an optimally tuned hybrid with spin-orbit coupling run on Ga2SbAs (I-42d) finished: calculated VBM–CBM gap = 0.88 eV; vs experiment: GaAs0.5Sb0.5 (alloy, F-43m): band gap = 0.81 eV
PBE run on L10 FeNi(1 1 0) surface, 5.2 Å film finished: calculated VBM–CBM gap = 0.00 eV
PBE run on ZrIrSi3 (I4mm) finished: calculated VBM–CBM gap = 0.00 eV
HSE06 run on InNbO3 (R3m) finished: calculated VBM–CBM gap = 1.31 eV